First-principles data

At the r2SCAN+rVV10 level, monoclinic Np2LaNa3Se6 (C2/m) shows an electrons per atom (filled shells, Se 4p) of 4.7 and a band centre from the valence band top (filled shells, Se 4p) of -2.85 eV.
According to r2SCAN meta-GGA, hexagonal GaAg2Sc (P63/mmc) has an electrons per atom (filled shells, Sc 3d) of 1.8, a band centre from the Fermi level (filled shells, Sc 3d) of -1.97 eV, an electrons per atom (filled shells, Ag 4d) of 9.7, a band centre from the Fermi level (filled shells, Ag 4d) of -5.55 eV, an electrons per atom (filled shells, Ga 4s) of 1.4 and a band centre from the Fermi level (filled shells, Ga 4s) of -6.69 eV.
At the r2SCAN meta-GGA level, Mg3HgS4 (P-43m) shows an electrons per atom (filled shells, Hg 5d) of 10, a band centre from the valence band top (filled shells, Hg 5d) of -5.59 eV, an electrons per atom (filled shells, S 3p) of 5.4 and a band centre from the valence band top (filled shells, S 3p) of -1.58 eV.
At the r2SCAN+rVV10 level, monoclinic C8H16Cl2N4O2 (P21) shows an electrons per atom (filled shells, C 2p) of 2.7, a band centre from the valence band top (filled shells, C 2p) of -5.25 eV, an electrons per atom (filled shells, H 1s) of 0.6, a band centre from the valence band top (filled shells, H 1s) of -5.63 eV, an electrons per atom (filled shells, O 2p) of 4.6 and a band centre from the valence band top (filled shells, O 2p) of -3.42 eV.
At the r2SCAN meta-GGA level, tetragonal IrTi shows an electrons per atom (filled shells, Ti 3d) of 2.8, a band centre from the Fermi level (filled shells, Ti 3d) of -2.86 eV, an electrons per atom (filled shells, Ir 5d) of 8.0 and a band centre from the Fermi level (filled shells, Ir 5d) of -3.64 eV.
At the r2SCAN meta-GGA level, tetragonal AuRh3La2Ge4 (P-4m2) shows an electrons per atom (filled shells, La 5d) of 2.1, a band centre from the Fermi level (filled shells, La 5d) of -2.59 eV, an electrons per atom (filled shells, La 4f) of 0.2, a band centre from the Fermi level (filled shells, La 4f) of -1.84 eV, an electrons per atom (filled shells, Rh 4d) of 8.4 and a band centre from the Fermi level (filled shells, Rh 4d) of -2.54 eV.
At the r2SCAN meta-GGA level, tetragonal IrRu2Sc3 (P4/mmm) shows an electrons per atom (filled shells, Sc 3d) of 1.8, a band centre from the Fermi level (filled shells, Sc 3d) of -2.00 eV, an electrons per atom (filled shells, Ru 4d) of 7.6, a band centre from the Fermi level (filled shells, Ru 4d) of -1.65 eV, an electrons per atom (filled shells, Ir 5d) of 8.1 and a band centre from the Fermi level (filled shells, Ir 5d) of -2.58 eV.
According to r2SCAN meta-GGA, rhombohedral SnNi2Ba (R-3m) has an electrons per atom (filled shells, Sn 5p) of 3.5 and a band centre from the Fermi level (filled shells, Sn 5p) of -2.96 eV.
At the r2SCAN meta-GGA level, orthorhombic GaZn2NiLa (Imm2) shows an electrons per atom (filled shells, La 5d) of 2.5, a band centre from the Fermi level (filled shells, La 5d) of -2.25 eV, an electrons per atom (filled shells, La 4f) of 0.2, a band centre from the Fermi level (filled shells, La 4f) of -1.47 eV, an electrons per atom (filled shells, Ni 3d) of 8.9 and a band centre from the Fermi level (filled shells, Ni 3d) of -1.67 eV.
At the r2SCAN meta-GGA level, tetragonal In3Lu5O (I4/mcm) shows an electrons per atom (filled shells, In 5p) of 2.6, a band centre from the Fermi level (filled shells, In 5p) of -1.87 eV, an electrons per atom (filled shells, O 2p) of 4.8 and a band centre from the Fermi level (filled shells, O 2p) of -6.25 eV.
At the r2SCAN meta-GGA level, monoclinic SnCrKS4 (Pm) shows an electrons per atom (filled shells, Sn 5p) of 2.0, an electrons per atom (filled shells, S 3p) of 4.7 and a band centre from the valence band top (filled shells, S 3p) of -2.12 eV.
At the r2SCAN meta-GGA level, orthorhombic Cd3Tm (Cmcm) shows an electrons per atom (filled shells, Tm 5d) of 2.8, a band centre from the Fermi level (filled shells, Tm 5d) of -1.75 eV, an electrons per atom (filled shells, Cd 4d) of 10 and a band centre from the Fermi level (filled shells, Cd 4d) of -9.16 eV.
According to r2SCAN+rVV10, trigonal InCa2Cs3Cl9 (P-3m1) has an electrons per atom (filled shells, Cs 5p) of 6.0, a band centre from the valence band top (filled shells, Cs 5p) of -8.92 eV, an electrons per atom (filled shells, In 5s) of 1.3, a band centre from the valence band top (filled shells, In 5s) of -4.23 eV, an electrons per atom (filled shells, In 5p) of 1.2 and an electrons per atom (filled shells, Cl 3p) of 5.7.
At the r2SCAN meta-GGA level, hexagonal IrB3 (P-6m2) shows an electrons per atom (filled shells, Ir 5d) of 7.7, a band centre from the Fermi level (filled shells, Ir 5d) of -4.45 eV, an electrons per atom (filled shells, B 2p) of 2.4 and a band centre from the Fermi level (filled shells, B 2p) of -6.61 eV.
According to r2SCAN meta-GGA, orthorhombic Ga4Pd2Y (Pnma) has an electrons per atom (filled shells, Y 4d) of 2.2, a band centre from the Fermi level (filled shells, Y 4d) of -2.65 eV, an electrons per atom (filled shells, Pd 4d) of 9.2, a band centre from the Fermi level (filled shells, Pd 4d) of -3.81 eV, an electrons per atom (filled shells, Ga 4s) of 1.1 and a band centre from the Fermi level (filled shells, Ga 4s) of -6.61 eV.
According to r2SCAN+rVV10, orthorhombic SnAg2GeSe4 (Pmn21) has an electrons per atom (filled shells, Ag 4d) of 9.9, a band centre from the valence band top (filled shells, Ag 4d) of -3.37 eV, an electrons per atom (filled shells, Sn 5s) of 1.8, a band centre from the valence band top (filled shells, Sn 5s) of -5.84 eV, an electrons per atom (filled shells, Sn 5p) of 1.8 and an electrons per atom (filled shells, Ge 4s) of 1.3.
According to r2SCAN meta-GGA, monoclinic Sn6Au3Ni (P21/c) has an electrons per atom (filled shells, Ni 3d) of 8.9, a band centre from the Fermi level (filled shells, Ni 3d) of -2.15 eV, an electrons per atom (filled shells, Au 5d) of 9.6, a band centre from the Fermi level (filled shells, Au 5d) of -5.20 eV, an electrons per atom (filled shells, Sn 5s) of 1.6 and a band centre from the Fermi level (filled shells, Sn 5s) of -7.15 eV.
At the r2SCAN meta-GGA level, monoclinic Al3W2Ti4C3 (C2/c) shows an electrons per atom (filled shells, Ti 3d) of 2.9, a band centre from the Fermi level (filled shells, Ti 3d) of -2.58 eV, an electrons per atom (filled shells, W 5d) of 4.9, a band centre from the Fermi level (filled shells, W 5d) of -3.51 eV, an electrons per atom (filled shells, Al 3p) of 2.3 and a band centre from the Fermi level (filled shells, Al 3p) of -3.18 eV.
At the r2SCAN meta-GGA level, trigonal V2Zn3Pb3PoO14 (P321) shows an electrons per atom (filled shells, V 3d) of 3.0, a band centre from the valence band top (filled shells, V 3d) of -3.11 eV, an electrons per atom (filled shells, Po 6p) of 1.3, a band centre from the valence band top (filled shells, Po 6p) of -4.71 eV, an electrons per atom (filled shells, O 2p) of 5.0 and a band centre from the valence band top (filled shells, O 2p) of -2.22 eV.
According to r2SCAN meta-GGA, tetragonal PtNiSr2N (P4/mmm) has an electrons per atom (filled shells, Ni 3d) of 8.7, a band centre from the Fermi level (filled shells, Ni 3d) of -2.22 eV, an electrons per atom (filled shells, Pt 5d) of 9.6, a band centre from the Fermi level (filled shells, Pt 5d) of -2.19 eV, an electrons per atom (filled shells, N 2p) of 4.5 and a band centre from the Fermi level (filled shells, N 2p) of -3.95 eV.
According to r2SCAN meta-GGA, BaAg6Sn4 (P-6m2) has an electrons per atom (filled shells, Ba 5p) of 6.0, a band centre from the Fermi level (filled shells, Ba 5p) of -13.89 eV, an electrons per atom (filled shells, Ag 4d) of 9.8, a band centre from the Fermi level (filled shells, Ag 4d) of -5.09 eV, an electrons per atom (filled shells, Sn 5s) of 1.6 and a band centre from the Fermi level (filled shells, Sn 5s) of -7.46 eV.
At the r2SCAN meta-GGA level, monoclinic Al9Mn3Ca (C2/m) shows an electrons per atom (filled shells, Mn 3d) of 5.9, a band centre from the Fermi level (filled shells, Mn 3d) of -2.47 eV, an electrons per atom (filled shells, Al 3p) of 2.3 and a band centre from the Fermi level (filled shells, Al 3p) of -3.79 eV.
According to r2SCAN+rVV10, monoclinic Bi2Sc4SbAs (P2/m) has an electrons per atom (filled shells, Sb 5s) of 1.6, a band centre from the Fermi level (filled shells, Sb 5s) of -9.61 eV, an electrons per atom (filled shells, Sb 5p) of 4.0, a band centre from the Fermi level (filled shells, Sb 5p) of -2.75 eV, an electrons per atom (filled shells, As 4s) of 1.6 and a band centre from the Fermi level (filled shells, As 4s) of -10.98 eV.
At the r2SCAN meta-GGA level, orthorhombic ZnRhY2 (Amm2) shows an electrons per atom (filled shells, Y 4d) of 2.1, a band centre from the Fermi level (filled shells, Y 4d) of -1.86 eV, an electrons per atom (filled shells, Rh 4d) of 8.5, a band centre from the Fermi level (filled shells, Rh 4d) of -2.33 eV, an electrons per atom (filled shells, Zn 3d) of 9.9 and a band centre from the Fermi level (filled shells, Zn 3d) of -7.44 eV.
According to r2SCAN meta-GGA, tetragonal Cr2NdSi2 (I4/mmm) has an electrons per atom (filled shells, Nd 5d) of 2.3, a band centre from the Fermi level (filled shells, Nd 5d) of -2.25 eV, an electrons per atom (filled shells, Cr 3d) of 5.0, a band centre from the Fermi level (filled shells, Cr 3d) of -1.88 eV, an electrons per atom (filled shells, Si 3p) of 3.1 and a band centre from the Fermi level (filled shells, Si 3p) of -2.75 eV.
At the r2SCAN+U level, orthorhombic Co2Ca2O5 (Pbcm) shows an electrons per atom (filled shells, Co 3d) of 7.0, a band centre from the Fermi level (filled shells, Co 3d) of -3.85 eV, an electrons per atom (filled shells, O 2p) of 5.2 and a band centre from the Fermi level (filled shells, O 2p) of -2.72 eV.
At the r2SCAN meta-GGA level, tetragonal Ru2MnScC (P4/mmm) shows an electrons per atom (filled shells, Sc 3d) of 1.7, a band centre from the Fermi level (filled shells, Sc 3d) of -2.24 eV, an electrons per atom (filled shells, Mn 3d) of 5.6, a band centre from the Fermi level (filled shells, Mn 3d) of -2.59 eV, an electrons per atom (filled shells, Ru 4d) of 7.2 and a band centre from the Fermi level (filled shells, Ru 4d) of -2.42 eV.
At the r2SCAN+U level, monoclinic Mn3SbP4O16 (Cm) shows an electrons per atom (filled shells, Mn 3d) of 5.0, a band centre from the valence band top (filled shells, Mn 3d) of -3.98 eV, an electrons per atom (filled shells, Sb 5s) of 1.3, a band centre from the valence band top (filled shells, Sb 5s) of -8.15 eV, an electrons per atom (filled shells, Sb 5p) of 1.2 and a band centre from the valence band top (filled shells, Sb 5p) of -7.24 eV.
According to r2SCAN meta-GGA, orthorhombic Ru2LaAsN (Cmcm) has an electrons per atom (filled shells, La 5d) of 1.9, a band centre from the Fermi level (filled shells, La 5d) of -3.10 eV, an electrons per atom (filled shells, La 4f) of 0.2, a band centre from the Fermi level (filled shells, La 4f) of -2.23 eV, an electrons per atom (filled shells, Ru 4d) of 7.0 and a band centre from the Fermi level (filled shells, Ru 4d) of -2.96 eV.
According to r2SCAN meta-GGA, orthorhombic Ga6InSc5 (Immm) has an electrons per atom (filled shells, Ga 4s) of 1.2, a band centre from the Fermi level (filled shells, Ga 4s) of -6.34 eV, an electrons per atom (filled shells, Ga 4p) of 2.3 and a band centre from the Fermi level (filled shells, Ga 4p) of -2.70 eV.
According to r2SCAN meta-GGA, LaMg2GaN (Cmcm) has an electrons per atom (filled shells, La 5d) of 1.8, a band centre from the Fermi level (filled shells, La 5d) of -2.65 eV, an electrons per atom (filled shells, La 4f) of 0.2, a band centre from the Fermi level (filled shells, La 4f) of -1.94 eV, an electrons per atom (filled shells, Ga 4s) of 1.5 and a band centre from the Fermi level (filled shells, Ga 4s) of -6.35 eV.
According to r2SCAN meta-GGA, cubic TlHgSc2 (Fm-3m) has an electrons per atom (filled shells, Sc 3d) of 1.9, a band centre from the Fermi level (filled shells, Sc 3d) of -1.59 eV, an electrons per atom (filled shells, Hg 5d) of 9.9, a band centre from the Fermi level (filled shells, Hg 5d) of -7.87 eV, an electrons per atom (filled shells, Tl 6s) of 1.5 and a band centre from the Fermi level (filled shells, Tl 6s) of -7.30 eV.